Within HSE06, YbICl2 (C2/m) is found to have a max. abs. magnetic moment per Yb atom (within atomic spheres) of 0.95 Bohr magnetons.
Within HSE06, Na₂CoAuO₄ (Amm2, orthorhombic) is found to have a max. abs. magnetic moment per Co atom (within atomic spheres) of 1.68 Bohr magnetons.
Within HSE06, Mg(VO)₂(PO₄)₂ (C2/m, monoclinic) is found to have a max. abs. magnetic moment per V atom (within atomic spheres) of 0.71 Bohr magnetons.
Ba₂V₃O₈(OH) (P2₁/m, monoclinic) was studied in HSE06, where its max. abs. magnetic moment per V atom (within atomic spheres) equals 1.53 Bohr magnetons.
Within HSE06, Fe₂HBr₈ (C2/m, monoclinic) is found to have a max. abs. magnetic moment per Fe atom (within atomic spheres) of 3.81 Bohr magnetons and a max. abs. magnetic moment per Br atom (within atomic spheres) of 0.13 Bohr magnetons.
LaCoN₃ (Cmmm, orthorhombic) was studied in HSE06, where its max. abs. magnetic moment per Co atom (within atomic spheres) equals 1.68 Bohr magnetons.
Within HSE06, Ra2UO4 (Pbam) is found to have a max. abs. magnetic moment per U atom (within atomic spheres) of 1.63 Bohr magnetons.
Bi2NiPtO8 (P2/m) was studied in HSE06, where its max. abs. magnetic moment per Ni atom (within atomic spheres) equals 1.68 Bohr magnetons.
Cs₂V₂O₅ (C2/m, monoclinic) was studied in HSE06, where its max. abs. magnetic moment per V atom (within atomic spheres) equals 0.71 Bohr magnetons.
Within HSE06, Ba3AgSb2O9 (P-3m1) is found to have a max. abs. magnetic moment per Ag atom (within atomic spheres) of 0.48 Bohr magnetons.
CaZnNiF₆ (P4₂nm, tetragonal) was studied in HSE06, where its max. abs. magnetic moment per Ni atom (within atomic spheres) equals 1.77 Bohr magnetons.
NaCuInBr₆ (C2, monoclinic) was studied in HSE06, where its max. abs. magnetic moment per Cu atom (within atomic spheres) equals 0.62 Bohr magnetons.
Cu₂OF₂ (Ibam, orthorhombic) was studied in HSE06, where its max. abs. magnetic moment per Cu atom (within atomic spheres) equals 0.77 Bohr magnetons and its max. abs. magnetic moment per O atom (within atomic spheres) equals 0.34 Bohr magnetons.
C₁₀H₁₀Br₆CuN₂ (P1̄, triclinic) was studied in HSE06, where its max. abs. magnetic moment per Cu atom (within atomic spheres) equals 0.59 Bohr magnetons.
Cs4K2CuSi2O8 (P42/mnm) was studied in HSE06, where its max. abs. magnetic moment per Cu atom (within atomic spheres) equals 0.68 Bohr magnetons.
Within HSE06, CsBe₂MoF₈ (R3̄, rhombohedral) is found to have a max. abs. magnetic moment per Mo atom (within atomic spheres) of 1.78 Bohr magnetons.